When orthorhombic RhOsO4 (No. 65) is calculated with r²SCAN, the energy of formation is -1.1 eV/atom.

When monoclinic BaAs3 (No. 12) is calculated with r²SCAN, the energy of formation is -0.8 eV/atom.

When monoclinic AgNi2Al3 (No. 10) is calculated with DFT-LDA (remark: doubtful: it includes the strain energy of another functional's geometry), the energy of formation is -0.4 eV/atom.

When wulfenite (PbMoO4) (I41/a) is calculated with revTPSS (remark: doubtful: it includes the strain energy of another functional's geometry), the energy of formation is -1.8 eV/atom. In the lab, PbMoO4 (I41/a) shows a formation enthalpy of -1.817 eV/atom (wulfenite, 298.15 K).

We ran r²SCAN on monoclinic Sr2Cu2HfS5 (No. 12) and found that its energy of formation is -1.6 eV/atom.

We ran r2SCAN+rVV10 on KAsF6 (R-3) and found that its energy of formation is -2.7 eV/atom.

When tetragonal TiSi3C4 (No. 115) is calculated with PET-OMat-S (machine-learned potential), the energy of formation is -0.2 eV/atom.

We ran r²SCAN on rhombohedral Ba2Pd6Cd (No. 166) and found that its energy of formation is -0.6 eV/atom.

We ran r2SCAN+SOC on hexagonal ReB2 (remark: doubtful: it includes the strain energy of another functional's geometry) and found that its energy of formation is -0.4 eV/atom.

We ran r2SCAN+rVV10 on tetragonal La2BeCO (No. 107) and found that its energy of formation is -1.3 eV/atom.

When rhombohedral NaAlPCl7 (No. 146) is calculated with GGA-PBE, the energy of formation is -1.3 eV/atom.

We ran r²SCAN on Li2TeO3 (P-1) and found that its energy of formation is -1.8 eV/atom.

We ran HSE on orthorhombic ordered Mg0.75Cd0.25S (No. 31) and found that its energy of formation is -1.4 eV/atom.

When FeB-type TiSi is calculated with GGA-PBEsol (remark: doubtful: it includes the strain energy of another functional's geometry), the energy of formation is -0.8 eV/atom. Experiment gives it a formation enthalpy of -39.2 kcal/mol (orthorhombic).

We ran r²SCAN on RbCuSe2 (Cmcm) and found that its energy of formation is -0.6 eV/atom.

We ran PET-OMAD-S (machine-learned potential) on LiYSe2 (R-3m) and found that its energy of formation is -1.7 eV/atom.